Crystal  Symmetry  Functional  Remark  Enthalpy of mixing ΔH_mix from the I222 end members BaAg2HfSe4 and BaAg2HfS4 [meV per atom]
Ag2BaHfSSe3  P1, no. 1  AM05  doubtful: the cells may differ in a second way, such as a distortion that only some of them made, so their differences needn't come from the stated change  -3.978